Computed values

Q: What does r2SCAN meta-GGA give for double perovskite Ca3TeO6?
A: The density is 4.40 g/cm³, the energy relative to competing phases is -72 meV/atom and the E_coh is 5.17 eV/atom.

Task: estimate the RPBE result for the NiAs-type CuSn(10-10) surface in P63/mmc, No. 194.
Answer: ΔE_H (RPBE) 0.24 eV, DFT-RPBE OH adsorption energy 0.07 eV and ΔE(*H) − ΔE(*OH) (GGA-RPBE) 0.18 eV

Task: estimate the LDA (VWN) result for Mg2InN in R-3m.
Answer: electronic density of states near the Fermi level (within about 0.2 eV) 0.229 states/eV per atom and average Fermi velocity 6.660 10⁵ m/s

Q: What does r2SCAN meta-GGA give for Ti3Pt4Bi4 in I-42m (+2% biaxial strain in the (100) plane)?
A: The ΔE vs. the undeformed cell is 7.072 meV/atom and the average in-plane stress (tensile positive) is 2.507 GPa.

Task: estimate the r²SCAN+rVV10 result for Ag2BeSiTe4 in I-4, No. 82 (at T = 300 K).
Answer: upper cut-off frequency enclosing 50% of the integrated spectral thermal conductivity κ(ω) 25 1/cm and upper cut-off frequency enclosing 90% of the integrated spectral thermal conductivity κ(ω) 78 1/cm

Task: estimate the r2SCAN meta-GGA result for amorphous Co0.72Hf0.15Al0.07Cr0.06 (remark: a learned potential made the glass).
Answer: phonon heat capacity Cv(500 K) in the harmonic approximation 0.326 J/(g K) and phonon heat capacity Cv(600 K) in the harmonic approximation 0.329 J/(g K)

Q: What does r2SCAN meta-GGA give for YNbO4 in P2/c, No. 13 (at T = 300 K)?
A: The 100 × F_cubic/F_harmonic at classical thermal displacements is 14, the percent of heat-carrying phonon scattering due to four-phonon processes is 4 and the wave-like tunneling share of κL in percent is 6.

Task: estimate the r2SCAN meta-GGA result for Na2Zn2O3 in P43212 (at 300 K).
Answer: 50% thermal conductivity accumulation frequency at 100 nm grain size 60 1/cm and 90% thermal conductivity accumulation frequency at 100 nm grain size 174 1/cm

Task: estimate the rev-vdW-DF2 result for FePS4 in C2/m, No. 12 (lattice fixed to that of FePSe4).
Answer: net spin moment 0.16 μB/atom

Task: estimate the r²SCAN+rVV10 result for CsCuZnSe2 in Cmme, No. 67.
Answer: ΔE_hull 37 meV/atom, E_coh 3.25 eV/atom and density 5.22 g/cm³

Task: estimate the r²SCAN+rVV10 result for amorphous Se0.69Ge0.26Sn0.05 (remark: a learned potential made the glass).
Answer: density 4.33 g/cm³

Task: estimate the r2SCAN meta-GGA result for InGa3P4 in P3m1, No. 156 (lattice fixed to that of InGa3As4).
Answer: calculated minimum direct band gap 0.820 eV

Task: estimate the HSE06 hybrid DFT result for NaTl3Cl6 in P21/c, No. 14.
Answer: calculated bandgap energy 2.74 eV

Q: What does r2SCAN meta-GGA give for Ag2Al13 in P-1, No. 2 (remark: metallic, and in good metals electrons carry most of the heat)?
A: The B/G ratio is 2.64, the speed of longitudinal sound waves is 6.04 km s⁻¹, the S-wave velocity VS is 3.03 km s⁻¹, the average sound velocity is 3.40 km s⁻¹, the Debye temperature is 400 K and the minimum phonon thermal conductivity is 1.1 W/(m K).

Task: estimate the HSE06 + SOC result for free holes in Y3ScO6 in Cmc21, No. 36.
Answer: maximum power factor per unit relaxation time (PF/τ) at 300 K 11 ×10¹⁰ W/(m K² s), maximum power factor per unit relaxation time (PF/τ) at 600 K 18 ×10¹⁰ W/(m K² s) and maximum power factor per unit relaxation time (PF/τ) at 900 K 25 ×10¹⁰ W/(m K² s)

Q: What does r2SCAN meta-GGA give for K2La(NO3)5·2H2O in Fdd2, No. 43?
A: The K-site Vzz is 0.96 ×10²¹ V/m², the EFG asymmetry parameter η at the K site is 0.72, the magnitude of the K quadrupole coupling constant is 1.40 MHz, the maximum potassium nuclear quadrupole resonance (NQR) frequency is 0.759 MHz, the La-site Vzz is 2.16 ×10²¹ V/m² and the EFG asymmetry parameter η at the La site is 0.57.

Q: What does r2SCAN meta-GGA give for CaPtAuAl2 in P4/nmm?
A: The interband contribution to ε2 at 0.5 eV is 81, the interband contribution to ε2 at 0.75 eV is 71, the interband contribution to ε2 at 1 eV is 46, the interband contribution to ε2 at 1.25 eV is 32, the interband contribution to ε2 at 1.5 eV is 22 and the interband contribution to ε2 at 2 eV is 12.

Q: What does r2SCAN meta-GGA give for Be3Zn4S5Se2 in R3m, No. 160?
A: The calculated minimum direct band gap is 3.252 eV.

Task: estimate the r2SCAN meta-GGA result for ZrTiIn2 in P4/mmm, No. 123.
Answer: logarithmic derivative of the magnetic moment with respect to volume 1.50 and B 96.7 GPa

Task: estimate the r²SCAN + SOC result for electrons in LiBa2AlS4 in P21/m.
Answer: thermoelectric power (TEP) at 900 K with doping of 1e+18 per cubic centimetre -557 μV K⁻¹, thermoelectric power (TEP) at 900 K with doping of 1e+19 per cubic centimetre -360 μV K⁻¹ and thermoelectric power (TEP) at 900 K with doping of 1e+20 per cubic centimetre -175 μV K⁻¹

Task: estimate the r²SCAN+U result for LiCoMnO4 in Imma, No. 74.
Answer: average spin moment per Mn atom including induced moments 3 μB

Q: What does r²SCAN+U+rVV10 give for K2Ni(CO3)2·4H2O in P21/c (remark: without LO-TO splitting)?
A: The ω_max(Γ) is 3423 1/cm.

Task: estimate the r2SCAN meta-GGA result for ScCoRu in Imma, No. 74.
Answer: Sc 3d electron count per atom (filled states) 1.8, scandium 3d band centre (filled states only, Fermi level at zero) -2.17 eV, Co 3d electron count per atom (filled states) 7.7, cobalt 3d band centre (filled states only, Fermi level at zero) -2.47 eV, Ru 4d electron count per atom (filled states) 7.4 and ruthenium 4d band centre (filled states only, Fermi level at zero) -2.88 eV

Q: What does HSE06 hybrid DFT give for K2TlPdF6 in C2/m, No. 12?
A: The max. abs. magnetic moment per Pd atom (within atomic spheres) is 0.61 μB and the max. abs. magnetic moment per F atom (within atomic spheres) is 0.11 μB.

Task: estimate the r2SCAN meta-GGA result for RhZn in Pm-3m.
Answer: net spin moment 0.00 μB/atom

Q: What does r²SCAN + SOC give for free holes in Sr3Lu4O9 in R32, No. 155 (remark: The holes are so heavy that they may hop rather than move in bands, which the calculation assumes)?
A: The thermoelectric power (TEP) at 600 K with doping of 1e+18 per cubic centimetre is 805 μV K⁻¹, the thermoelectric power (TEP) at 600 K with doping of 1e+19 per cubic centimetre is 606 μV K⁻¹, the thermoelectric power (TEP) at 600 K with doping of 1e+20 per cubic centimetre is 409 μV K⁻¹ and the thermoelectric power (TEP) at 600 K with doping of 1e+21 per cubic centimetre is 216 μV K⁻¹.

Task: estimate the HSE06 hybrid DFT result for KTiO3 in C2/m, No. 12.
Answer: mean bond length between the Ti site and its 6 nearest neighbours 1.992 Å

Q: What does r2SCAN meta-GGA give for AlBN2 in R3m, No. 160 (+3% biaxial strain parallel to (0001), zero out-of-plane strain)?
A: The ΔE vs. the undeformed cell is 26.24 meV/atom and the average in-plane stress (tensile positive) is 16.48 GPa.

Q: What does HSE06 hybrid DFT give for the P 2p3/2 core level of grattarolaite (Fe3O3(PO4)) in R3m?
A: The binding energy with respect to the top of the valence band is 130.02 eV.

Task: estimate the r²SCAN+U result for CoInTeO6 in P312 (at 300 K).
Answer: 100 × F_cubic/F_harmonic at classical thermal displacements 12, percent of heat-carrying phonon scattering due to four-phonon processes 3 and wave-like tunneling share of κL in percent 1

Task: estimate the r²SCAN+rVV10 with HSE06 band edges result for Sb substituting for Te in Na14Mg2Te9 in P-3, No. 147 (Wyckoff position 6g (0.05, 0.69, 0.66)).
Answer: ZPL for capture of a valence-band hole (initial charge state -1) 1.54 eV, lattice reorganization energy λ (h⁺ capture, initial q = -1) 0.45 eV, mean phonon energy ħω for hole capture at q = -1 24 meV, HR factor S, lower limit (h⁺ capture, charge state -1) 18.7, classical energy barrier for hole capture by multiphonon emission at charge -1 0.66 eV and luminescence peak if a centre of charge -1 captures a hole radiatively 1.09 eV

Q: What does r2SCAN meta-GGA give for LaRhPdSbAs in P4/nmm, No. 129?
A: The average La Bader charge is 1.62 e, the average Rh Bader charge is -0.86 e, the average Pd Bader charge is -0.41 e, the average Sb Bader charge is 0.15 e and the average As Bader charge is -0.51 e.